First-principles data

r2SCAN run on TaAl₄ (space group I4/m) (remark: elastically unstable) finished: C16 = 3.9 GPa
r2SCAN run on Cu₂ZrSi (space group Cmcm) finished: C11 = 265 GPa, C12 = 75.0 GPa, C13 = 144 GPa, C22 = 319 GPa, C23 = 83.6 GPa, C33 = 209 GPa
r2SCAN run on BaAu₂GeS₄ (space group C222₁) finished: C11 = 91.5 GPa, C12 = 31.1 GPa, C13 = 29.0 GPa, C22 = 43.6 GPa, C23 = 21.7 GPa, C33 = 39.1 GPa
r2SCAN run on hcp lanthanum (space group P6₃/mmc) finished: C11 = 43.9 GPa, C12 = 13.3 GPa, C13 = 8.0 GPa, C33 = 48.9 GPa, C44 = 9.1 GPa
r2SCAN run on WSb₂S (space group C2/m) finished: C11 = 82.4 GPa, C12 = 13.4 GPa, C13 = 17.2 GPa, C22 = 158 GPa, C23 = 43.3 GPa, C33 = 146 GPa
r2SCAN run on Y₆Si₂SeS₃ (space group C2/m) finished: C11 = 182 GPa, C12 = 31.1 GPa, C13 = 31.3 GPa, C22 = 147 GPa, C23 = 65.0 GPa, C33 = 145 GPa
r2SCAN+U run on LiSrFeF₆ (space group P2₁/c) finished: C44 = 32.9 GPa, C55 = 39.6 GPa, C66 = 30.8 GPa, C15 = 13.8 GPa, C25 = -11.9 GPa, C35 = 0.4 GPa
r2SCAN+U run on CeMo₂SbO₉ (space group C2/c) finished: C11 = 106 GPa, C12 = 33.3 GPa, C13 = 26.7 GPa, C22 = 60.0 GPa, C23 = 31.6 GPa, C33 = 58.5 GPa
r2SCAN run on Ca₃PdZn₈ (space group R3̄m) finished: C11 = 102 GPa, C12 = 48.6 GPa, C13 = 45.0 GPa, C33 = 141 GPa, C44 = 38.4 GPa, C14 = 4.5 GPa
r2SCAN run on Mg6NiRh5 (space group Immm) finished: C11 = 217 GPa, C12 = 92.8 GPa, C13 = 60.1 GPa, C22 = 184 GPa, C23 = 91.4 GPa, C33 = 218 GPa
r2SCAN+rVV10 run on C₁₄H₉ClN₂ (space group P2₁) finished: C11 = 19.6 GPa, C12 = 12.4 GPa, C13 = 7.5 GPa, C22 = 19.9 GPa, C23 = 8.8 GPa, C33 = 25.4 GPa
r2SCAN run on KCu(CO₃)F (space group Pmc2₁) finished: C44 = 36.2 GPa, C55 = 18.8 GPa, C66 = 15.5 GPa
r2SCAN+rVV10 run on HgGeSb2 (space group I-42d) finished: C11 = 71.8 GPa, C12 = 39.3 GPa, C13 = 40.9 GPa, C33 = 68.2 GPa, C44 = 31.7 GPa, C66 = 31.6 GPa
r2SCAN run on Zn₂VO₃(PO₄) (space group Cm) finished: C44 = 59.5 GPa, C55 = 44.0 GPa, C66 = 19.9 GPa, C15 = 34.7 GPa, C25 = 13.2 GPa, C35 = 11.8 GPa
r2SCAN run on Mg₂CoSi₂ (space group C2/m) finished: C46 = 0.5 GPa
r2SCAN run on CaFe2PN (space group Cmcm) finished: C44 = 87.1 GPa, C55 = 100 GPa, C66 = 81.3 GPa
r2SCAN run on lutetium pyrogermanate (space group C2/m) finished: C11 = 262 GPa, C12 = 100 GPa, C13 = 113 GPa, C22 = 184 GPa, C23 = 118 GPa, C33 = 209 GPa
r2SCAN run on EuMgGe (space group Pnma) finished: C11 = 96.4 GPa, C12 = 23.7 GPa, C13 = 27.1 GPa, C22 = 98.6 GPa, C23 = 38.2 GPa, C33 = 65.6 GPa
r2SCAN run on ZrZn2Ge (space group P4/mmm) finished: C11 = 210 GPa, C12 = 80.7 GPa, C13 = 65.6 GPa, C33 = 170 GPa, C44 = 63.2 GPa, C66 = 67.5 GPa
r2SCAN run on Sc₂AgZn (space group Cmcm) finished: C11 = 114 GPa, C12 = 80.7 GPa, C13 = 55.9 GPa, C22 = 128 GPa, C23 = 52.3 GPa, C33 = 145 GPa
r2SCAN run on Ti3RuIr2 (space group P4/mmm) finished: C11 = 413 GPa, C12 = 125 GPa, C13 = 170 GPa, C33 = 343 GPa, C44 = 81.9 GPa, C66 = 82.7 GPa
r2SCAN run on γ-MgH2 (space group Pbcn) finished: C44 = 36.6 GPa, C55 = 40.5 GPa, C66 = 42.3 GPa
r2SCAN+U run on Ta3Mo(PO4)6 (space group R3) finished: C15 = -1.7 GPa
r2SCAN+rVV10 run on potassium hydrogen cyanamide (space group P2₁2₁2₁) finished: C44 = 1.3 GPa, C55 = 7.3 GPa, C66 = 6.2 GPa